GGA-PBEsol run on trigonal Ti3Sr2BaO9 [P-3m1] (remark: doubtful) finished: hole eff. mass (directional harmonic avg.) = 1.125 m_0
N12 run on PbCd2Te3 [P3m1] (remark: doubtful) finished: hole eff. mass (directional harmonic avg.) = 0.876 m_0